First-principles data

Ba2BiNbO6 (P4/mmm); r²SCAN+D3(BJ)-ATM; cell volume 156.9 Å³; number of formula units Z 1
Nb3N2 (Immm); HSE06; cell volume (Z = 2) 121.6 Å³
SnPtS4 (P2/m); PBEsol; cell volume (Z = 1) 119.1 Å³
Cd2HgS2Te (Imm2); PET-OMat-S+D3(BJ) (machine-learned potential); cell volume 339.3 Å³; number of formula units Z 2
Sr2CrTaO6 (I4/m); PET-OMat-S (machine-learned potential) (remark: not the ground state); cell volume 253.9 Å³; number of formula units Z 2; volume per atom 12.69 Å³
rhombohedral DyOF; OFR2; cell volume (hexagonal axes) 234.9 Å³; number of formula units Z 6
ordered LaMg0.25Zn0.75 (Im-3m); PET-MAD-S 1.6 (machine-learned potential); cell volume (16 atoms) 439.8 Å³; volume per atom 27.49 Å³
Ru4GeSn3 (R3); PBEsol; cell volume (hexagonal axes) 388.9 Å³; number of formula units Z 3; volume per atom 16.20 Å³
KSb (P2_1/c); vdW-DF3-opt2; cell volume 597.9 Å³; number of formula units Z 8
Rb2LiFe3F12 (C2/m); PBE+U; cell volume 570.2 Å³; number of formula units Z 2
Mg2Bi (P-3m1); r²SCAN; cell volume 190.7 Å³; number of formula units Z 2
L12 Ni3Fe (Pm-3m); HSE06; cell volume (Z = 1) 45.03 Å³
In5B2Sb7 (R3m); MACE-MPA-0 (machine-learned potential); cell volume (hexagonal axes, 42 atoms) 1303 Å³
ZrTi5N6 (P4/mmm); PBEsol; cell volume (12 atoms) 117.5 Å³; volume per atom 9.795 Å³
ordered VSi0.5Ge0.5 (P2_1); HSE06; cell volume (8 atoms) 107.5 Å³; volume per atom 13.44 Å³
CaZr2Ir2 (I4/mmm); r²SCAN; cell volume (10 atoms) 224.2 Å³
VSb4S8 (I-4m2); r²SCAN; cell volume 690.6 Å³; number of formula units Z 2
HfZn5 (Cmmm); HSE06; cell volume 191.7 Å³; number of atoms in the cell 12
CrSBr (Pmmn); r²SCAN+rVV10; cell volume 133.2 Å³; number of formula units Z 2
Ca2AlBiO6 (Fm-3m); PBEsol; cell volume (40 atoms) 481.8 Å³; volume per atom 12.04 Å³
V5Pt (P-1); HSE12; cell volume 78.92 Å³; number of formula units Z 1
AuI (P-3m1); rVV10; cell volume 125.9 Å³; number of formula units Z 2
NbAs2 (C2/m); r²SCAN+rVV10; cell volume 216.6 Å³; number of formula units Z 4; volume per atom 18.05 Å³
NaCd2InS4 (I-42m); r²SCAN; cell volume (Z = 2) 416.0 Å³
CrFe2Ni5 (I4/mmm); r²SCAN; cell volume (16 atoms) 178.6 Å³
WPt2Cu (Pmmm); HISS+SOC; cell volume 56.93 Å³; number of formula units Z 1
MnFePd3Ni3 (P4mm); PBE; cell volume 105.0 Å³; number of formula units Z 1; volume per atom 13.12 Å³
WAs (I4_1md); MACE-MPA-0 (machine-learned potential); cell volume 128.2 Å³; number of formula units Z 4
Hf2TiPd4P4 (Pm); PET-OMAD-S (machine-learned potential); cell volume 173.6 Å³; number of formula units Z 1
TiCr2AlC2 (P63/mmc); PET-OMat-S (machine-learned potential); cell volume 131.6 Å³; number of atoms in the cell 12; volume per atom 10.97 Å³
BaTbAgS3 (C2/m); r²SCAN; cell volume (24 atoms) 597.6 Å³
Ag2BeGeTe4 (I-4); r²SCAN; cell volume (16 atoms) 459.2 Å³